Calculated properties

| formula | space group | theory | result |
|---|---|---|---|
| Ca4RhAg2 | #166 | DFT-r2SCAN | wavelength (dip in reflectance) 580 nm; reflectance (dip in reflectance) 64 % |
| Ag15In4Al | #123 | DFT-r2SCAN | states at the Fermi level 0.26 per eV per atom |